## Ba5Ru2O9I2 [P63/mmc]
r2SCAN+rVV10 results
volume of the conventional unit cell (Z = 2): 792.0 Å³

## Na3C2As [P-3m1]
DFT-r2SCAN results
volume of the conventional unit cell: 926.4 Å³
number of atoms in the cell: 48

## CsZr3CoP2Se2 [#156]
DFT-r2SCAN results
volume of the conventional unit cell (Z = 1): 190.7 Å³

## MgAl2O4 [Imma]
DFT-PBEsol results
volume of the conventional unit cell (Z = 4): 261.6 Å³
volume per atom: 9.341 Å³

## Gd2(CN2)NCl [Cmmm]
DFT-r2SCAN results
volume of the conventional unit cell (Z = 4): 451.4 Å³

## Mn3CoPd2 [P-3m1]
DFT-r2SCAN results
volume of the conventional unit cell: 84.24 Å³
number of atoms in the cell: 6
volume per atom: 14.04 Å³

## aurivilliusite (Hg2OI)
r2SCAN+rVV10 results
volume of the conventional unit cell: 805.1 Å³
number of formula units Z: 8
volume per atom: 25.16 Å³

## Zr2Mo5CrN8 [#10]
PET-OMat-S (machine-learned potential) results
volume of the conventional unit cell (Z = 1): 166.6 Å³
volume per atom: 10.41 Å³

## CsInCdBr6 [#149]
DFT-r2SCAN results
volume of the conventional unit cell: 357.0 Å³
number of atoms in the cell: 9
volume per atom: 39.66 Å³

## Nb3Mo2Co [#123]
DFT-HSE06 results
volume of the conventional unit cell: 94.21 Å³
number of formula units Z: 1

## TiMoSe4 [#8]
r2SCAN+D3(BJ) results
volume of the conventional unit cell (Z = 2): 250.6 Å³

## NaAgBeSiS4 [#82]
DFT-r2SCAN results
volume of the conventional unit cell: 313.8 Å³
number of formula units Z: 2

## NbZn2Tl [P4/mmm]
DFT-r2SCAN results
volume of the conventional unit cell: 68.59 Å³
number of atoms in the cell: 4

## TiV2N [#129]
DFT-PBEsol results
volume of the conventional unit cell (Z = 2): 91.02 Å³

## GaScB2N4 [#119]
DFT-PBEsol results
volume of the conventional unit cell: 154.1 Å³
number of formula units Z: 2

## Fe7C3 [Pnma]
r2SCAN+D3 results
volume of the conventional unit cell: 360.8 Å³
number of formula units Z: 4

## Ti2Ni [#63]
DFT-r2SCAN results
volume of the conventional unit cell (Z = 8): 352.9 Å³

## BaPd4Ga6 [#187]
DFT-r2SCAN results
volume of the conventional unit cell: 196.7 Å³
number of atoms in the cell: 11

## InC [#27]
r2SCAN+rVV10 results
volume of the conventional unit cell: 1122 Å³
number of formula units Z: 32
volume per atom: 17.53 Å³

## Fe2GaO4 [#227]
PET-OMat-S (machine-learned potential) results
volume of the conventional unit cell (56 atoms): 600.9 Å³

## MoFeIr2 [#123]
DFT (LDA) results
volume of the conventional unit cell (Z = 1): 52.69 Å³

## NiZrSe5 [#139]
r2SCAN+rVV10 results
volume of the conventional unit cell: 591.9 Å³
number of atoms in the cell: 28

## Nb3Ir [P4/mmm]
DFT-r2SCAN results
volume of the conventional unit cell: 271.8 Å³
number of formula units Z: 4

## WO3 [C2]
DFT-r2SCAN results
volume of the conventional unit cell: 1366 Å³
number of atoms in the cell: 96